La4InGe2 [I-42d, No. 122] was studied in r2SCAN, where its magnetic moment equals 0.00 μB per formula unit.